DFT results

r2SCAN predicts that La2AgGa3 (Fmmm) has a cell volume per atom of 24.2 Å3/atom.
r2SCAN predicts that a TaAl3 contact to AlP(001) has an interfacial energy per unit area (γ_int) of 1.29 J/m^2.